DFT results

At the PBEsol+DMFT at 600 K with a fixed double counting level, Ti5VC6 (#12) shows a magnetic ions' share of the states at the poorer edge of the gap by DMFT, taken as 0 if there is no gap or a wide band sets it of 0.00 %.